Hf3O3N2 (Cm), electrons | HSE06 with spin–orbit coupling | S at carrier concentration 1e+18 cm⁻³ and T = 600 K: -658 uV/K | S at carrier concentration 1e+19 cm⁻³ and T = 600 K: -460 uV/K | S at carrier concentration 1e+20 cm⁻³ and T = 600 K: -262 uV/K | S at carrier concentration 1e+21 cm⁻³ and T = 600 K: -80 uV/K